DFT results

r2SCAN predicts that Fe3MnTi2 [#166] has a saturation magnetisation μ_0M_s of 0.99 T and a spin polarization at the Fermi level of -1 %.
r²SCAN+rVV10 gives BCl18Rb4Zr6 [#12] a saturation magnetisation μ_0M_s of 0.015 T.
r2SCAN predicts that CuFeMn2N [#123] has a saturation magnetisation μ_0M_s of 1.93 T and a spin polarization at the Fermi level of -43 %.
r2SCAN predicts that RuSc6Sn2 [#189] has a saturation magnetisation μ_0M_s of 0.056 T and a spin polarization at the Fermi level of 33 %.
r2SCAN predicts that A15 SnZr3 [#223] has a saturation magnetisation μ_0M_s of 0.13 T and a spin polarization at the Fermi level of 17 %.
r²SCAN+U gives Cs4CuK2O8Si2 [#136] a saturation magnetisation μ_0M_s of 0.035 T.
r2SCAN gives FeMnP2Sr [#119] a saturation magnetisation μ_0M_s of 0.12 T and a spin polarization at the Fermi level of 85 %.
r2SCAN predicts that Fe2MgY2 [#127] has a saturation magnetisation μ_0M_s of 0.39 T and a spin polarization at the Fermi level of -11 %.
r²SCAN+U predicts that Br8K2PbU [#10] has a saturation magnetisation μ_0M_s of 0.049 T.
r2SCAN gives AlFe4Nb [#216] a saturation magnetisation μ_0M_s of 1.15 T and a spin polarization at the Fermi level of 17 %.
r2SCAN gives Zr2Rh3Sn2 [R3m] a saturation magnetisation μ_0M_s of 0.089 T and a spin polarization at the Fermi level of 97 %.
r2SCAN predicts that MgPdSr6 [#38] has a saturation magnetisation μ_0M_s of 0.003 T and a spin polarization at the Fermi level of 0.0 %.